4H-SiC, Ti_Si–Vac_C complex by r2SCAN meta-GGA → transition level above valence band (+2/+1) 0.48 eV, transition level above valence band (+1/0) 1.00 eV, transition level above valence band (0/-1) 1.55 eV, transition level above valence band (-1/-2) 2.09 eV
MgPd2PtO6 (Cmmm), Pt_Mg by r²SCAN with HSE06 band edges → transition level above valence band (+1/0) 0.47 eV
Y4Zr3O12 (P-1), Y vacancy, site 2i at 0.3 0.13 0.61 by HSE06 hybrid DFT (remark: further charges may be stable) → transition level above valence band (-1/-3) 1.70 eV, transition level below conduction band (-1/-3) 4.13 eV
BaS3 (P-42_1m), O_S, site 4e at 0.18 0.68 0.48 by HSE06 hybrid DFT → transition level above valence band (+1/0) 0.37 eV, transition level below conduction band (+1/0) 2.10 eV
bixbyite Y2O3, N_O–Vac_O complex by r2SCAN meta-GGA → transition level above valence band (+4/+2) 0.60 eV, transition level above valence band (+2/+1) 0.95 eV, transition level above valence band (+1/0) 2.76 eV, transition level above valence band (0/-1) 3.84 eV, transition level above valence band (-1/-2) 4.77 eV
monoclinic AgSbS2 (C2/c), Vac_Sb by r²SCAN with HSE06 band edges (remark: further charges may be stable) → transition level above valence band (+1/-1) 0.69 eV, transition level below conduction band (+1/-1) 1.43 eV, transition level above valence band (-1/-3) 1.23 eV, transition level below conduction band (-1/-3) 0.89 eV
Y3CuO6 (P-1), Y_i by r²SCAN with HSE06 band edges (remark: further charges may be stable) → transition level above valence band (+3/+2) 0.74 eV, transition level below conduction band (+3/+2) 1.51 eV, transition level above valence band (+2/+1) 2.14 eV, transition level below conduction band (+2/+1) 0.12 eV
AlSb, Vac_Sb by r²SCAN+rVV10 with HSE06 band edges (remark: further charges may be stable) → transition level above valence band (+1/0) 0.70 eV, transition level below conduction band (+1/0) 1.06 eV, transition level above valence band (0/-1) 0.81 eV, transition level below conduction band (0/-1) 0.96 eV, transition level above valence band (-1/-2) 1.00 eV, transition level below conduction band (-1/-2) 0.76 eV
MgCuP (Pnma), Li_Mg by HSE06 hybrid DFT → transition level above valence band (0/-1) 0.01 eV, transition level below conduction band (0/-1) 0.48 eV
CaS3O10 (P2_1/c), C_O, site 4e at 0.18 0.65 0.35 by DD-RSH-CAM → transition level above valence band (+2/+1) 3.69 eV, transition level below conduction band (+2/+1) 6.96 eV, transition level above valence band (+1/0) 4.71 eV, transition level below conduction band (+1/0) 5.94 eV
Ba2Y(CO3)2F3 (Pbcn), Cl on O's site, site 8d at 0.09 0.48 0.89 by HSE06 hybrid DFT (remark: further charges may be stable) → transition level above valence band (+1/-1) 4.11 eV, transition level below conduction band (+1/-1) 3.25 eV
BaIn2Se4 (Fddd), H_i by HSE06 hybrid DFT → transition level above valence band (+1/-1) 1.82 eV, transition level below conduction band (+1/-1) 0.85 eV
HfSiO4 (I41/amd), Si on Hf's site next to Ti on Hf's site by r2SCAN meta-GGA (remark: Si_Hf–Ti_Hf(-4) may not be converged) → transition level above valence band (-3/-4) 5.84 eV
C12H16CaK2N12O16 (C2/m), S_N, site 4g at 0 0.15 0 by r²SCAN+rVV10 with HSE06 band edges (remark: further charges may be stable) → transition level above valence band (+1/-1) 3.94 eV, transition level below conduction band (+1/-1) 2.26 eV
Cd3(AsO4)2 (P2_1/c), Cd_i by r²SCAN with HSE06 band edges (remark: further charges may be stable) → transition level above valence band (+2/+1) 3.35 eV, transition level below conduction band (+2/+1) 0.15 eV, transition level below conduction band (+1/0) 0.04 eV
Mg3HgTe4 (P-43m), Li on Mg's site by HSE06 hybrid DFT (remark: further charges may be stable) → transition level above valence band (+1/-1) 0.47 eV, transition level below conduction band (+1/-1) 1.52 eV
Ba2InO3F (P4/nmm), Mg_In by DD-RSH-CAM (remark: further charges may be stable) → transition level above valence band (0/-1) 1.60 eV, transition level below conduction band (0/-1) 3.50 eV
corundum (Al2O3), Ca_Al–Zr_Al complex by HSE06 hybrid DFT → transition level above valence band (-1/-2) 7.78 eV, transition level below conduction band (-1/-2) 0.33 eV
a-O0.6667Hf0.3333, Os_Hf, mean over sites by HSE06 hybrid DFT (remark: this method failed its lab check; a learned potential made the glass) → transition level above valence band (-1/-2) 3.99 eV, transition level below conduction band (-1/-2) 1.63 eV
Cu2HgSiSe4 (Pmn2_1), Cu_Hg by DD-RSH-CAM → transition level above valence band (0/-1) 0.58 eV, transition level below conduction band (0/-1) 0.87 eV
Ca6GaN5 (P6_3/mcm), N_Ga by HSE06 hybrid DFT (remark: further charges may be stable) → transition level above valence band (+2/+1) 1.53 eV, transition level below conduction band (+2/+1) 0.10 eV, transition level above valence band (+1/0) 1.60 eV, transition level below conduction band (+1/0) 0.03 eV
SbAsTeSe2 (R3m), Vac_As by r²SCAN+rVV10 with HSE06 band edges → transition level above valence band (0/-1) 0.00 eV, transition level below conduction band (0/-1) 0.48 eV, transition level above valence band (-1/-2) 0.00 eV, transition level below conduction band (-1/-2) 0.48 eV, transition level above valence band (-2/-3) 0.01 eV, transition level below conduction band (-2/-3) 0.47 eV
GeSb2Te4 (R3m), Vac_Sb, site 3a at 0 0 0.57 by HSE06 hybrid DFT → transition level above valence band (0/-1) 0.00 eV, transition level below conduction band (0/-1) 0.40 eV, transition level above valence band (-1/-2) 0.00 eV, transition level below conduction band (-1/-2) 0.40 eV, transition level above valence band (-2/-3) 0.00 eV, transition level below conduction band (-2/-3) 0.40 eV
Cs3Tb2DyS6 (C2/m), Dy_Tb by DD-RSH-CAM (remark: 4f levels left out) → transition level above valence band (+2/0) 0.52 eV, transition level below conduction band (+2/0) 3.17 eV